Formula	Symmetry	Functional	Remark	Result
rhombohedral KNi₂Se₃	R3̄m, #166	r2SCAN	-	unit cell volume (hexagonal axes, 36 atoms) 826.2 Å³
monoclinic chromium(III) chloride	-	B3LYP	it relaxed far from the starting structure	unit cell volume 628.8 Å³; number of atoms in the cell 16
triclinic C₆H₄F₄Br₂N₂	P1̄, #2	rVV10	-	volume of the unit cell 237.0 Å³; number of formula units Z 1
Hg30Be8SnTcSe40	P1	r²SCAN+rVV10	-	cell volume (Z = 1) 2079 Å³
cubic tin	I4̄3d, #220	rSCAN	-	cell volume 333.1 Å³; number of atoms in the cell 12
Bi4Au3O12	Im-3	r2SCAN	-	unit cell volume (Z = 2) 567.7 Å³
monoclinic InWO₄	C2/m, #12	PBEsol	-	unit cell volume (Z = 4) 286.3 Å³
hexagonal Ti₂CrRuN₄	P6̄m2, #187	SevenNet-l3i5 (machine-learned potential)	-	conventional cell volume 77.48 Å³; number of formula units Z 1; volume per atom 9.685 Å³
monoclinic B₃AlP₂As₂	Cm, #8	GFN1-xTB (tight binding)	-	conventional cell volume (Z = 2) 233.4 Å³
Ba2SrThTe7	Imm2	r²SCAN+rVV10	-	volume of the conventional unit cell (22 atoms) 822.4 Å³
orthorhombic LaCu₅Sn	Pnma, #62	r2SCAN	-	unit cell volume 450.5 Å³; number of atoms in the cell 28
orthorhombic In₃GaP₃Sb	Pmm2, #25	MACE-MPA-0 (machine-learned potential)	-	unit cell volume 217.3 Å³; number of atoms in the cell 8
orthorhombic Au₃Zn₂	Fdd2, #43	r2SCAN	-	volume of the unit cell (Z = 8) 645.6 Å³
orthorhombic ZrTa₃Co₂	Fmm2, #42	r2SCAN	-	cell volume V (24 atoms) 381.4 Å³; volume per atom 15.89 Å³
monoclinic LiH₃NI	P2₁, #4	HSE06+D3	-	unit cell volume 191.6 Å³; number of atoms in the cell 12
Al5As3Se3	Pmm2	LDA	-	unit-cell volume 255.2 Å³; number of formula units Z 1
Pt4SiGe3	Pm	MACE-MPA-0 (machine-learned potential)	-	unit cell volume 130.9 Å³; number of formula units Z 1
orthorhombic Hf₄Fe₄Ir₂Rh₂Al₃In	Fmm2, #42	PBEsol	-	cell volume V 932.2 Å³; number of atoms in the cell 64
InBH4	F-43m	r²SCAN+rVV10	-	unit cell volume 297.8 Å³; number of formula units Z 4
orthorhombic strontium zirconate	Pnma, #62	rigid-ion Morse (force field)	-	unit cell volume 280.5 Å³; number of formula units Z 4
cubic Hf₄BN₃	Pm3̄m, #221	mBEEF	-	unit cell volume (Z = 1) 94.46 Å³
fcc cobalt	-	LDA	-	conventional cell volume 40.58 Å³; number of atoms in the cell 4; volume per atom 10.15 Å³
cubic Ho₃ScO₆	Ia3̄, #206	r²SCAN+rVV10	-	cell volume V (80 atoms) 1104 Å³
trigonal ScInPbCl₆	P312, #149	r2SCAN	-	volume of the unit cell (9 atoms) 285.6 Å³; volume per atom 31.73 Å³
trigonal CaGaGeH	P3m1, #156	PBE+D3	-	unit cell volume (Z = 1) 70.18 Å³
trigonal LaMn₂O₆	P3̄1m, #162	r2SCAN	-	unit cell volume 108.9 Å³; number of formula units Z 1
LiAlSi	F-43m	PBEsol	-	unit cell volume (Z = 4) 205.4 Å³
rhombohedral ScZn₂SbO₆	R3, #146	PBEsol	-	volume of the conventional unit cell (hexagonal axes, 30 atoms) 331.9 Å³; volume per atom 11.06 Å³
AlNbO4	P-4m2	r2SCAN	-	unit cell volume 58.91 Å³; number of atoms in the cell 6
Mg2ZrPbO6	R3	TPSS	-	volume of the unit cell (hexagonal axes, 30 atoms) 359.0 Å³
trigonal Nb₃Mn₈Si	P3m1, #156	PBE	-	unit-cell volume 153.2 Å³; number of atoms in the cell 12; volume per atom 12.77 Å³
cubic HfAuZn₄	F4̄3m, #216	PBEsol	-	volume of the conventional unit cell (Z = 4) 367.3 Å³